Computed values

formula & space group & functional & unit cell volume [Å³] & number of formula units Z \\
\hline
Al2 Si2 Sr1 & #164 & PBEsol & 110.8 & 1 \\